| Formula | Symmetry | System | Theory | Remark | Result |
|---|---|---|---|---|---|
| Lu3NbO7 | Cmcm, #63 | - | r²SCAN+D3(BJ)-ATM | - | E_f -3.59 eV/atom |
| HfSnAs2 | P-6m2, #187 | - | r²SCAN | metallic, and in good metals electrons carry most of the heat | bulk/shear modulus ratio 1.43; longitudinal acoustic velocity 3.87 km/s; transverse sound velocity 2.33 km/s; mean acoustic wave velocity 2.58 km/s; Debye characteristic temperature 269 K; minimum lattice thermal conductivity κ_min 0.58 W/mK |
| Li6NI3 | I4/m | - | r²SCAN | - | me* (DOS) 0.35 m₀; effective density of states for electrons at T = 300 K 5.1e+18 per cm³; CB1–CB2 separation 0.31 eV; effective hole mass 5.0 m₀; density-of-states mass md* for holes 5.1 m₀; valence band effective density of states Nv at 300 K 2.9e+20 per cm³ |
| CdHg2S2Se | Cmc21 | - | GAM | - | atomic volume 29.3 A^3/atom |
| C14H14N4Se6 | P-1, #2 | - | r²SCAN+D3(BJ)-ATM | - | DOS within ~0.4 eV of EF 0.131 states/eV per atom |
| Ti3Co5Al4 | Pmm2, #25 | - | r²SCAN | - | DOS within ~0.4 eV of EF 0.565 states/eV per atom; DOS spin polarization near EF -1.91 %; largest on-site spin moment 1.162 Bohr magnetons |
| In in place of Si at the interface of NiSi(212) on Si(001) | - | 1.69×10¹⁴ per cm² | r²SCAN | the contact is strongly strained; an idealized interface; this method failed its lab check | total energy with the impurity replacing Si in the interior of Si minus that with it at the main interface site 1.31 eV; E(Si site, 7th Si atomic layer) − E(main interface site) 1.28 eV; energy at the substitutional site in the third Si atomic layer relative to the main interface site 0.75 eV; energy with respect to the main interfacial site when replacing Si in the first atomic layer of silicon 0.00 eV; site energy when replacing silicon in the second atomic layer of NiSi, with the main interface site taken as zero 0.13 eV; E_rel (replacing Si, NiSi atomic layer 3, ref. main interface site) 0.10 eV |
| BaNd2Ti3O10 | P2_1/m, #11 | - | GGA-PBEsol | it relaxed far from the starting structure | E_f -3.32 eV/atom |
| Cs2CrHg2Br4 | I4/mmm, #139 | Cd(Hg), 1 out of 8 | PBEsol+DMFT | - | maximum dynamically screened moment of a d shell in the paramagnetic state 3.961 Bohr magnetons; largest instantaneous d-electron local moment 4.033 Bohr magnetons |
| Sc3ZnIn | Cmcm, #63 | - | r²SCAN | - | principal EFG component Vzz at the Zn site -1.81 ×10²¹ V/m²; EFG asymmetry parameter η at the Zn site 0.05; unsigned quadrupole coupling constant (QCC) of Zn 5.33 MHz; highest zero-field quadrupole resonance frequency of the Zn nuclei 1.60 MHz; principal EFG component Vzz at the In site -1.11 ×10²¹ V/m²; EFG asymmetry parameter η at the In site 0.29 |
| LaIrIn5 | P4/mmm | - | r²SCAN | - | intrinsic resistivity at 300 K 15.0 μΩ-cm |
| nickel germanide | P4/nmm, #129 | fixed NiSi cell | SevenNet-l3i5 (machine-learned potential) | - | wavenumber of the lowest-lying optical phonon at the Brillouin zone centre (negative if imaginary) 124.0 1/cm |